With r²SCAN, we obtain for ScZrFe2 (Fm-3m) an energy above hull of 205 meV/atom, a cohesive energy of 4.72 eV/atom, a states at Fermi level of 1.12 per eV per atom, an unenhanced Sommerfeld coefficient of 10.56 mJ/(mol K²) and a density of 6.28 g/cm³. With r²SCAN, we obtain for pure Au2Al a volume change on forming from the elements of -3.06 %, a heat of formation of -92.04 kJ/mol and an energy above competing phases of -3.09 kJ/mol. Calculations on ordered PtIn0.5Al0.5 (P6_3/mmc) with r²SCAN yield an energy above hull of 75 meV/atom, a cohesive energy of 5.13 eV/atom, a states at Fermi level of 0.26 per eV per atom, an unenhanced Sommerfeld coefficient of 1.20 mJ/(mol K²), a density of 12.87 g/cm³ and a formation energy with spin-orbit coupling of -0.760 eV/atom. Calculations on Tl5PaTe4 (C2/m) with r2SCAN+rVV10 yield an energy above hull of 44 meV/atom, a cohesive energy of 3.36 eV/atom, a states at Fermi level of 0.19 per eV per atom, an unenhanced Sommerfeld coefficient of 4.5 mJ/(mol K²), a density of 8.59 g/cm³ and a formation energy with spin-orbit coupling of -0.455 eV/atom. Calculations on Sc2MgSi2 (P4/mbm) with r²SCAN yield an energy above hull of 0.0 meV/atom, a cohesive energy of 4.53 eV/atom, a states at Fermi level of 0.31 per eV per atom, an unenhanced Sommerfeld coefficient of 3.60 mJ/(mol K²) and a density of 3.04 g/cm³. With PBEsol+DMFT, we obtain for Ti2CoAl3 (R-3m) (under 4 GPa) an electronic heat capacity coefficient γ of 17.316 mJ/(mol K²). With PBEsol+DMFT, we obtain for Fe5Ga7 (I4mm) an electronic heat capacity coefficient γ of 152.5 mJ/(mol K²). With r2SCAN+rVV10, we obtain for SrAuAs (P-6m2) an energy above hull of 9 meV/atom, a cohesive energy of 3.98 eV/atom, a states at Fermi level of 0.05 per eV per atom, an unenhanced Sommerfeld coefficient of 0.36 mJ/(mol K²), a density of 8.16 g/cm³ and a formation energy with spin-orbit coupling of -1.050 eV/atom. With r²SCAN, we obtain for Zn2InGa2 (P4/mbm) an energy above hull of 134 meV/atom, a cohesive energy of 2.07 eV/atom, a states at Fermi level of 0.39 per eV per atom, an unenhanced Sommerfeld coefficient of 4.60 mJ/(mol K²) and a density of 6.94 g/cm³. Calculations on HfTiTa2Se8 (P-1) with PBEsol+DMFT yield an electronic heat capacity coefficient γ of 12.22 mJ/(mol K²). Calculations on Mg8PdIn2 (Immm) with r²SCAN yield an energy above hull of 16 meV/atom, a cohesive energy of 2.27 eV/atom, a states at Fermi level of 0.36 per eV per atom, an unenhanced Sommerfeld coefficient of 9.3 mJ/(mol K²) and a density of 3.75 g/cm³. Calculations on CuIrAsO6 (P-31c) with r²SCAN yield an energy above hull of 84 meV/atom, a cohesive energy of 4.35 eV/atom, a states at Fermi level of 0.30 per eV per atom, an unenhanced Sommerfeld coefficient of 6.39 mJ/(mol K²), a density of 7.67 g/cm³ and a formation energy with spin-orbit coupling of -0.926 eV/atom. Calculations on a sheet of Pd5BiSe2 (I4/mmm) (2L) with PBEsol+DMFT yield an electronic heat capacity coefficient γ of 10.536 mJ/(mol K²). Calculations on amorphous Ni68Ti12Ta11N9 with r²SCAN (remark: a learned potential made the glass) yield a vibrational entropy at 300 K of 3.52 k_B per atom and a zero-point energy of 40.3 meV/atom. Calculations on TiCuGe (Pnma) with r²SCAN yield an isochoric heat capacity (50 K) of 15.0 J/(mol K), an isochoric heat capacity (100 K) of 41.7 J/(mol K), an isochoric heat capacity (200 K) of 63.3 J/(mol K), an isochoric heat capacity (298 K) of 69.3 J/(mol K), an isochoric heat capacity (600 K) of 73.5 J/(mol K) and an isochoric heat capacity (1000 K) of 74.4 J/(mol K). Calculations on CaMg5Pt2 (Immm) with r²SCAN yield an energy above hull of 46 meV/atom, a cohesive energy of 3.35 eV/atom, a states at Fermi level of 0.47 per eV per atom, an unenhanced Sommerfeld coefficient of 8.96 mJ/(mol K²), a density of 5.30 g/cm³ and a formation energy with spin-orbit coupling of -0.586 eV/atom. Calculations on YPaSe4 (C2/m) with r2SCAN+rVV10 yield an isochoric heat capacity (50 K) of 57.6 J/(mol K), an isochoric heat capacity (100 K) of 108.6 J/(mol K), an isochoric heat capacity (200 K) of 137.4 J/(mol K), an isochoric heat capacity (298 K) of 144.0 J/(mol K), an isochoric heat capacity (600 K) of 148.2 J/(mol K) and an isochoric heat capacity (1000 K) of 149.4 J/(mol K). Calculations on ZrNb2N (P4/nmm) with r2SCAN, harmonic yield a top of the phonon spectrum by r2SCAN of 534 cm⁻¹, a mean phonon frequency by r2SCAN of 245 cm⁻¹, a zero-point energy by r2SCAN of 45.6 meV per atom and a vibrational entropy at 298 K by r2SCAN of 105.6 J/(mol K). Calculations on LaZrS3 (Pnma) with r²SCAN yield an energy above hull of 53 meV/atom, a cohesive energy of 5.85 eV/atom, a states at Fermi level of 0.30 per eV per atom, an unenhanced Sommerfeld coefficient of 3.50 mJ/(mol K²) and a density of 4.98 g/cm³. With r²SCAN, we obtain for La2MgPt3Ga4 (P-4m2) an energy above hull of 40 meV/atom, a cohesive energy of 4.75 eV/atom, a states at Fermi level of 0.54 per eV per atom, an unenhanced Sommerfeld coefficient of 12.8 mJ/(mol K²), a density of 9.64 g/cm³ and a formation energy with spin-orbit coupling of -0.945 eV/atom. With r²SCAN, we obtain for Ca3RuIn3Sn2 (P-62m) an energy above hull of 98 meV/atom, a cohesive energy of 3.39 eV/atom, a states at Fermi level of 0.64 per eV per atom, an unenhanced Sommerfeld coefficient of 13.59 mJ/(mol K²), a density of 5.88 g/cm³ and a formation energy with spin-orbit coupling of -0.473 eV/atom. With r²SCAN, we obtain for CuAl in which Ni and Zn respectively replace 3 of 10 Cu and 2 of 10 Al atoms a volume change on forming from the elements of -0.944 %, a heat of formation of -0.329 eV/atom and an energy above competing phases of 0.039 eV/atom. Calculations on Hf2ZrTi3Sn3 (Amm2) with PBEsol+DMFT yield an electronic heat capacity coefficient γ of 13.572 mJ/(mol K²). With r²SCAN, we obtain for SrLaIr2Ga2 (P-3m1) an energy above hull of 20 meV/atom, a cohesive energy of 4.99 eV/atom, a states at Fermi level of 0.61 per eV per atom, an unenhanced Sommerfeld coefficient of 8.64 mJ/(mol K²), a density of 9.03 g/cm³ and a formation energy with spin-orbit coupling of -0.692 eV/atom.